Calculated properties

| compound | space group | theory | result |
|---|---|---|---|
| Ag2Pt3Ni | P-3m1, No. 164 | r²SCAN | shear modulus 61.5 GPa; Young's modulus 166 GPa; Poisson ratio 0.35; density 15.7 g/cm³; hydrostatic bulk modulus 187 GPa; universal anisotropy index 1.3 |
| WFe2O6 | Pbcn, No. 60 | r2SCAN+U | shear modulus 85.1 GPa; Young's modulus 224 GPa |
| Zr2BiO2 | I4/mmm, No. 139 | r²SCAN | shear modulus 71.9 GPa; Young's modulus 185 GPa; Poisson ratio 0.28; density 8.63 g/cm³; hydrostatic bulk modulus 142 GPa; universal anisotropy index 0.12 |
| Cu2HgSiTe2Se2 | C2 | r2SCAN+rVV10 | shear modulus 24 GPa; Young's modulus 64 GPa |
| Au2LaGe2 | P4/nmm, No. 129 | r²SCAN | shear modulus 29.8 GPa; Young's modulus 81.6 GPa; Poisson ratio 0.37; density 10.7 g/cm³; hydrostatic bulk modulus 102 GPa |
| Sr3Pd2P4 | C2/m | r²SCAN | shear modulus 43.6 GPa; Young's modulus 110 GPa; Poisson ratio 0.26; density 5.13 g/cm³; hydrostatic bulk modulus 73.8 GPa; universal anisotropy index 0.21 |
| SnFe2P | Pmmn, No. 59 | r²SCAN | shear modulus 68.0 GPa; Young's modulus 164 GPa; Poisson ratio 0.20; density 7.27 g/cm³; hydrostatic bulk modulus 89.6 GPa; universal anisotropy index 0.78 |
| Ag2CuMg4 | R-3m, No. 166 | r²SCAN | shear modulus 27.2 GPa; Young's modulus 70.7 GPa; Poisson ratio 0.30; density 4.71 g/cm³; hydrostatic bulk modulus 58.0 GPa; universal anisotropy index 0.24 |
| ZnRh2Sc | Fm-3m, No. 225 | r²SCAN | shear modulus 69.9 GPa; Young's modulus 184 GPa; Poisson ratio 0.32; density 8.88 g/cm³; hydrostatic bulk modulus 169 GPa; universal anisotropy index 0.15 |
| C10H6F4O4 | P21/c | r2SCAN+rVV10 | shear modulus 5.2 GPa; Young's modulus 13.9 GPa; Poisson ratio 0.34; density 1.87 g/cm³; hydrostatic bulk modulus 13.8 GPa; universal anisotropy index 1.6 |
| olivine-type MnMgGeO4 | - | r2SCAN+U | shear modulus 56.1 GPa; Young's modulus 146 GPa; Poisson ratio 0.30; density 4.40 g/cm³; hydrostatic bulk modulus 119 GPa; universal anisotropy index 0.43 |
| anti-rutile Ti2N | - | r²SCAN | shear modulus 123 GPa; Young's modulus 309 GPa |
| Cd2Te3O8 | C2, No. 5 | r²SCAN | shear modulus 12 GPa; Young's modulus 32 GPa |
| Ba2IrO4 | I4/mmm | r²SCAN | shear modulus 55.0 GPa; Young's modulus 144 GPa; Poisson ratio 0.31; density 8.19 g/cm³; hydrostatic bulk modulus 124 GPa; universal anisotropy index 0.32 |
| V3AlO6F2 | Pmm2, No. 25 | r2SCAN+U | shear modulus 91 GPa; Young's modulus 228 GPa |
| C9H14AgN5S3 | P6_3/m, No. 176 | r2SCAN+rVV10 | shear modulus 10.5 GPa; Young's modulus 27.5 GPa; Poisson ratio 0.32; density 2.11 g/cm³; hydrostatic bulk modulus 24.7 GPa; universal anisotropy index 0.32 |
| ReW4N3 | P3m1, No. 156 | r²SCAN | shear modulus 203 GPa; Young's modulus 519 GPa |
| OsFeLaSi2 | I-4m2, No. 119 | r²SCAN | shear modulus 74 GPa; Young's modulus 185 GPa |
| Cu2RhTi | I4/mmm, No. 139 | r²SCAN | shear modulus 62.3 GPa; Young's modulus 168 GPa; Poisson ratio 0.35; density 8.89 g/cm³; hydrostatic bulk modulus 188 GPa; universal anisotropy index 1.4 |
| Hf2MoC3 | P-3m1 | LDA | shear modulus 213 GPa; Young's modulus 516 GPa |
| RbSbSO4F2 | Pna2_1, No. 33 | r²SCAN | shear modulus 10.3 GPa; Young's modulus 27.4 GPa; Poisson ratio 0.34; density 3.90 g/cm³; hydrostatic bulk modulus 23.7 GPa; universal anisotropy index 1.5 |
| PtPdRhTi | Pmmm, No. 47 | r²SCAN | shear modulus 113 GPa; Young's modulus 292 GPa; Poisson ratio 0.29; density 12.9 g/cm³; hydrostatic bulk modulus 237 GPa; universal anisotropy index 0.37 |
| CsCl-type AuLu | - | r²SCAN | shear modulus 41.0 GPa; Young's modulus 109 GPa; Poisson ratio 0.33; density 14.4 g/cm³; hydrostatic bulk modulus 107 GPa; universal anisotropy index 0.14 |
| SrRu2Ga3 | Cmcm | r²SCAN | shear modulus 37.8 GPa; Young's modulus 101 GPa; Poisson ratio 0.34; density 7.33 g/cm³; hydrostatic bulk modulus 99.0 GPa; universal anisotropy index 0.97 |
| BeLi2Cl4 | Pnma, No. 62 | r²SCAN | shear modulus 16 GPa; Young's modulus 40 GPa |
| Ta5Sn | Cmmm | r²SCAN | shear modulus 74.3 GPa; Young's modulus 198 GPa; Poisson ratio 0.33; density 15.4 g/cm³; hydrostatic bulk modulus 193 GPa; universal anisotropy index 1.0 |
| Cu2Pd4Mg2B | I4/mmm, No. 139 | r²SCAN | shear modulus 41.9 GPa; Young's modulus 114 GPa; Poisson ratio 0.37; density 8.20 g/cm³; hydrostatic bulk modulus 142 GPa; universal anisotropy index 0.36 |
| β-Gd2B4O9 | - | r²SCAN | shear modulus 87.0 GPa; Young's modulus 221 GPa; Poisson ratio 0.27; density 5.87 g/cm³; hydrostatic bulk modulus 154 GPa; universal anisotropy index 0.55 |
| Sr4Zr3TiO12 | P-1 | r²SCAN | shear modulus 90.3 GPa; Young's modulus 229 GPa; Poisson ratio 0.27; density 5.35 g/cm³; hydrostatic bulk modulus 165 GPa; universal anisotropy index 0.03 |
| PdMnSb6 | C2/m, No. 12 | r²SCAN | shear modulus 33 GPa; Young's modulus 82 GPa |
| PdAgF6 | P-1, No. 2 | r²SCAN | shear modulus 15.2 GPa; Young's modulus 40.1 GPa; Poisson ratio 0.32; density 5.14 g/cm³; hydrostatic bulk modulus 34.5 GPa; universal anisotropy index 3.7 |
| LaB2C | R-3m, No. 166 | r²SCAN | shear modulus 103 GPa; Young's modulus 249 GPa; Poisson ratio 0.21; density 5.52 g/cm³; hydrostatic bulk modulus 141 GPa; universal anisotropy index 0.31 |